Calculated properties

Compound; Symmetry; Method; Result
hexagonal KMo3Se3; P6_3/m, No. 176; CHGNet 0.3.0 (machine-learned potential); "unit cell volume 343.1 Å³; number of formula units Z 2"
monoclinic NiMnSbO6; C2/m, No. 12; DFT (r2SCAN); "unit cell volume 362.5 Å³; number of atoms in the cell 36"
orthorhombic Cu2ZnGeSe2Te2; Fmm2, No. 42; PET-MAD-S 1.6 (machine-learned potential); "unit cell volume (Z = 4) 783.3 Å³; volume per atom 24.48 Å³"
monoclinic Sc2CoGe3; Cm, No. 8; DFT (r2SCAN); "unit cell volume 200.3 Å³; number of atoms in the cell 12"